Crystal	Symmetry	System	Method	Remark	Result
V$_5$Se$_8$	C2/m	-	DFT-r2SCAN	-	E_above_hull 0.0 meV per atom; cohesive energy E$_c$ 4.33 eV per atom; density of states at the Fermi level 0.06 per eV per atom; unenhanced Sommerfeld coefficient γ 1.8 mJ/(mol K²); ρ$_{calc}$ 5.59 g/cm^3
NaBa3Ti5Ta3O21	Cmc21	element: Ti	r2SCAN, harmonic	-	upper bound over lower bound of the lowest forbidden phonon frequency range (DFT-r2SCAN, 1 if there is none) 1.14; r2SCAN zero-point vibrational energy 64.1 meV per atom; lattice vibrational entropy (r2SCAN, T = 298 K) 713 J/(mol K); r2SCAN Ti-projected mean phonon frequency ⟨ω⟩ 307 cm^-1; average force constant of the Ti atoms from the r2SCAN meta-GGA 343 N/m; 1D u$_{rms}$(Ti) at 0 K (r2SCAN) 0.0413 Å
Zr$_3$Cu$_4$Sn$_4$	I$\bar{4}$2m	-	DFT-r2SCAN	-	E_above_hull 39 meV per atom; cohesive energy E$_c$ 4.47 eV per atom; density of states at the Fermi level 0.03 per eV per atom; unenhanced Sommerfeld coefficient γ 0.8 mJ/(mol K²); ρ$_{calc}$ 7.16 g/cm^3; formation energy per atom including spin-orbit coupling -0.317 eV per atom
Ni$_3$Pd$_7$	C2/m	-	DFT-r2SCAN	-	E_above_hull 33 meV per atom; cohesive energy E$_c$ 4.25 eV per atom; density of states at the Fermi level 0.81 per eV per atom; unenhanced Sommerfeld coefficient γ 19.2 mJ/(mol K²); ρ$_{calc}$ 11 g/cm^3
Rb3ZrSb2Te6	C2/m	-	r2SCAN+rVV10	-	E_above_hull 46 meV per atom; cohesive energy E$_c$ 3.21 eV per atom; density of states at the Fermi level 0.23 per eV per atom; unenhanced Sommerfeld coefficient γ 6.6 mJ/(mol K²); ρ$_{calc}$ 5.22 g/cm^3; formation energy per atom including spin-orbit coupling -0.777 eV per atom
ZrRhIn2	Cmcm	-	DFT-r2SCAN	-	E_above_hull 76 meV per atom; cohesive energy E$_c$ 4.50 eV per atom; density of states at the Fermi level 0.26 per eV per atom; unenhanced Sommerfeld coefficient γ 2.48 mJ/(mol K²); ρ$_{calc}$ 8.76 g/cm^3
MnB4	Immm	-	PBEsol+DMFT	-	γ 10.735 mJ/(mol K²)
V$_2$Mo$_2$Al$_3$	R$\bar{3}$m	-	DFT-r2SCAN	-	cohesive energy E$_c$ 4.72 eV per atom; density of states at the Fermi level 0.85 per eV per atom; unenhanced Sommerfeld coefficient γ 14.07 mJ/(mol K²); ρ$_{calc}$ 6.15 g/cm^3
CeYGa2Br2	P3m1	-	r2SCAN+rVV10	-	E_above_hull 4 meV per atom; cohesive energy E$_c$ 4.37 eV per atom; density of states at the Fermi level 0.10 per eV per atom; unenhanced Sommerfeld coefficient γ 1.38 mJ/(mol K²); ρ$_{calc}$ 5.41 g/cm^3
GaNbO$_4$	P2/c	-	DFT-PBEsol	-	frequency of the lowest Γ-point optical mode (negative values denote imaginary frequencies) 135.7 cm^-1; one-third of the trace of the high-frequency dielectric tensor 5.494; orientation-averaged linear thermal expansion coefficient α$_L$(300 K) 5.213 ×10⁻⁶ K⁻¹; Gruneisen gamma at 300 K 1.073; Cp (300 K) 112.86 J/(mol K); S_298.15 103.08 J/(mol K)
CsAg$_3$Br$_6$	P1	-	r2SCAN+rVV10	-	E_above_hull 57 meV per atom; cohesive energy E$_c$ 2.60 eV per atom; density of states at the Fermi level 0.11 per eV per atom; unenhanced Sommerfeld coefficient γ 2.5 mJ/(mol K²); ρ$_{calc}$ 5.27 g/cm^3
CoPt	P$\bar{3}$m1	+1% (0001) biaxial strain, out-of-plane dimension fixed	PBEsol+DMFT	-	γ 50.12 mJ/(mol K²)
keithconnite (Pd$_{20}$Te$_7$)	-	-	r2SCAN, harmonic, at constant volume	-	constant-volume heat capacity at 298 K (r2SCAN, harmonic approximation) 656 J/(mol K)
Co₂TbB₂	I4/mmm	(100) surface plane, slab thickness = 3.5 Å	PBEsol+DMFT	not the ground state	γ 25.865 mJ/(mol K²)
ordered Hf$_{0.5}$Zr$_{0.5}$O$_2$	Cmmm	-	DFT-PBEsol	-	frequency of the lowest Γ-point optical mode (negative values denote imaginary frequencies) 109.8 cm^-1; orientation-averaged linear thermal expansion coefficient α$_L$(300 K) 2.236 ×10⁻⁶ K⁻¹; Gruneisen gamma at 300 K 0.565; Cp (300 K) 58.11 J/(mol K); S_298.15 60.33 J/(mol K)
BaAg$_2$F$_8$	I$\bar{4}$	-	DFT-r2SCAN	-	C$_V$ at 50 K 79 J/(mol K); C$_V$ at 100 K 142 J/(mol K); C$_V$ at 200 K 206 J/(mol K); C$_V$ at 298 K 234 J/(mol K); C$_V$ at 600 K 263 J/(mol K); C$_V$ at 1000 K 270 J/(mol K)